First-principles data

r2SCAN meta-GGA gives triclinic EuRhF6 (#2) a hole mass (at 2° from c) of 3.1 m_e, a hole mass (at 6° from [1−10]) of 5.5 m_e and a hole mass (at 13° from [11−1]) of 12 m_e.

r2SCAN+U gives trigonal RbNiCrF6 (#149) a hole mass (in the ab plane) of 28 m_e and a hole mass (along c) of 45 m_e.

r2SCAN meta-GGA gives orthorhombic LiCuMgS2 (#49) a hole mass (along c) of 0.91 m_e, a hole mass (along b) of 2.3 m_e and a hole mass (along a) of 2.3 m_e.

r2SCAN+rVV10 predicts that orthorhombic CsHoSiS4 (#19) has a hole mass (along b) of 1.0 m_e and a hole mass (along a) of 2.9 m_e.

r2SCAN+rVV10 predicts that trigonal K2Bi2SnSe6 (#162) has a hole mass (in the ab plane) of 0.47 m_e and a hole mass (along c) of 14 m_e.

r2SCAN+rVV10 gives monoclinic CaPbI4 (#12) a hole mass (at 5° from the normal to the ab plane) of 0.60 m_e, a hole mass (along b) of 1.0 m_e and a hole mass (at 5° from a) of 1.2 m_e.

r2SCAN meta-GGA predicts that rhombohedral ScCrN2 (#166) has a hole mass (in the ab plane) of 1.1 m_e and a hole mass (along c) of 1.2 m_e.

r2SCAN+U gives hexagonal Li2Cr3NbO8 (#186) a hole mass (in the ab plane) of 9.3 m_e.

r2SCAN meta-GGA predicts that monoclinic La2Cu(SeO3)4 (#14) has a hole mass (along c) of 17 m_e and a hole mass (along b) of 23 m_e.

r2SCAN meta-GGA gives RbLu2CuSe3S (Cmcm) a hole mass (along a) of 0.71 m_e, a hole mass (along c) of 1.1 m_e and a hole mass (along b) of 2.9 m_e.

r2SCAN meta-GGA predicts that tetragonal HoAgS2 (#96) has a hole mass (in the ab plane) of 0.89 m_e and a hole mass (along c) of 6.0 m_e.

r2SCAN+rVV10 predicts that tetragonal Rb2AuBr5 (#107) has a hole mass (in the ab plane) of 0.82 m_e and a hole mass (along c) of 2.9 m_e.

r2SCAN+rVV10 gives C15H15N3O5Zn (P-1) a hole mass (at 3° from [10−1]) of 2.0 m_e, a hole mass (at 21° from [1−10]) of 14 m_e and a hole mass (at 14° from [110]) of 44 m_e.

r2SCAN+U predicts that trigonal CdCoTeO6 (#163) has a hole mass (in the ab plane) of 7.5 m_e and a hole mass (along c) of 7.3 m_e.

r2SCAN+U predicts that monoclinic Na2UPuBr8 (#10) has a hole mass (along b) of 28 m_e.

r2SCAN meta-GGA gives triclinic La2(SeO3)3 (#2) a hole mass (at 6° from [011]) of 3.8 m_e, a hole mass (at 26° from [1−11]) of 10 m_e and a hole mass (at 8° from [11−1]) of 36 m_e.

r2SCAN meta-GGA gives trigonal K3Ti2NbO8 (#164) a hole mass (in the ab plane) of 2.3 m_e and a hole mass (along c) of 2.6 m_e.

r2SCAN+rVV10 gives rhombohedral BaOsCl6 (#166) a hole mass (in the ab plane) of 44 m_e and a hole mass (along c) of 28 m_e.

r2SCAN+rVV10 predicts that orthorhombic TlBa2DyS5 (#36) has a hole mass (along b) of 1.7 m_e, a hole mass (along a) of 3.0 m_e and a hole mass (along c) of 3.0 m_e.

r2SCAN meta-GGA predicts that orthorhombic LaScO3 has a hole mass (along a) of 1.7 m_e, a hole mass (along b) of 2.6 m_e and a hole mass (along c) of 3.7 m_e.

r2SCAN+rVV10 gives C18H30N4O8S2 (P-1) a hole mass (at 5° from the normal to the ab plane) of 2.5 m_e, a hole mass (along [1−10]) of 18 m_e and a hole mass (at 26° from the normal to the bc plane) of 37 m_e.

r2SCAN+rVV10 gives beta-LiAlH4 a hole mass (in the ab plane) of 2.0 m_e and a hole mass (along c) of 8.6 m_e.

r2SCAN+rVV10 predicts that triclinic C17H12N2 (#2) has a hole mass (along a) of 1.2 m_e and a hole mass (at 7° from [01−1]) of 22 m_e.

r2SCAN+U gives tetragonal LiMnF4 (#109) a hole mass (in the ab plane) of 3.6 m_e and a hole mass (along c) of 4.5 m_e.